Calculated properties

When β-SiC (start: r²SCAN, carriers: holes) is calculated with G₀W₀@r2SCAN, the G₀W₀ quasiparticle hole mass in the direction of smallest mass is 0.67 m₀, the maximum directional hole effective mass (G₀W₀) is 0.67 m₀, the assured hole density-of-states effective mass (G0W0) is 2.66 m₀, the G₀W₀ valence-band complexity factor is 7.9 and the assured hole Fermi-surface complexity factor N_v*K* at the G₀W₀ level is 7.9.